At the DFT (PBEsol) level, Mg$_3$Cu$_2$Cd$_2$P$_4$ (space group P$\bar{3}$m1, no. 164) shows a unit cell volume of 189.8 Å³, a number of atoms in the cell of 11 and a volume per atom of 17.25 Å³.
At the r2SCAN+D3 level, HgCl (space group I4/mmm) shows a volume of the unit cell (8 atoms) of 217.7 Å³ and a volume per atom of 27.21 Å³.
According to vdW-DF2, Th$_3$N$_4$ (space group R$\bar{3}$m, no. 166) has a cell volume V (hexagonal axes, Z = 3) of 383.7 Å³.
According to r2SCAN meta-GGA, LaCuH$_3$ (space group Pm$\bar{3}$m, no. 221) has a unit cell volume of 52.30 Å³ and a number of atoms in the cell of 5.
At the SevenNet-l3i5 (machine-learned potential) level, Sc$_5$InSb$_2$Te$_4$ (space group P1, no. 1) shows a volume of the unit cell (12 atoms) of 323.1 Å³.
At the r2SCAN meta-GGA level, Ge2Sb2Te5 (space group Cm) shows a unit cell volume of 572.4 Å³ and a number of formula units Z of 2.
At the EAM (force field) level, Ni$_5$Al (space group Cmmm, no. 65) shows a unit cell volume of 131.7 Å³ and a number of formula units Z of 2.
At the SevenNet-0 (machine-learned potential) level, In$_5$P$_3$Sb$_2$ (space group I$\bar{4}$m2, no. 119) shows a unit cell volume (20 atoms) of 605.5 Å³ and a volume per atom of 30.27 Å³.
According to r2SCAN meta-GGA, BaLa3O3 (space group P4/nmm) has a unit cell volume of 1711 Å³ and a number of atoms in the cell of 70.
At the PET-OMat-S (machine-learned potential) level, BaScRhO$_6$ (space group P$\bar{3}$1c, no. 163) shows a cell volume of 287.1 Å³ and a number of formula units Z of 2.
At the optB86b-vdW level, GdPd$_3$ (space group Pm$\bar{3}$m, no. 221) shows a unit cell volume of 69.20 Å³ and a number of atoms in the cell of 4.
At the PET-OMat-S (machine-learned potential) level, orthorhombic EuF$_3$ shows a unit cell volume (Z = 4) of 218.7 Å³.
According to r2SCAN meta-GGA, Ba$_8$Ge$_2$AsP (space group I4/mmm, no. 139) has a unit-cell volume of 984.0 Å³, a number of formula units Z of 2 and a volume per atom of 41.00 Å³.
According to MACE-MPA-0 (machine-learned potential), CaFe$_2$Si$_2$ (space group I4/mmm, no. 139) has a unit cell volume (Z = 2) of 153.4 Å³.
At the DFT (PBE) level, orthorhombic Al2GaCo2Nd (space group Cmcm, #63) shows a cell volume V of 398.4 Å³ and a number of atoms in the cell of 24.
According to DFT (PBEsol), Ga$_3$AsSb$_2$ (space group I$\bar{4}$m2, no. 119) has a unit cell volume (12 atoms) of 319.0 Å³.